Computed values

GeSH2 (Cm) by rVV10 (remark: doubtful) -> frequency of the lowest Γ-point optical mode (negative values denote imaginary frequencies) 57.31 1/cm
AgCu2AsSe4 (I-42m), in the unit cell of AgCu2AsS4 by r²SCAN -> frequency of the lowest Γ-point optical mode (negative values denote imaginary frequencies) -50.50 1/cm
Ni2B (I4/mcm), at 6 GPa by HSE06 -> frequency of the lowest Γ-point optical mode (negative values denote imaginary frequencies) 149.8 1/cm
Mg2ScPb (P4/mmm) by PBEsol -> frequency of the lowest Γ-point optical mode (negative values denote imaginary frequencies) 122.6 1/cm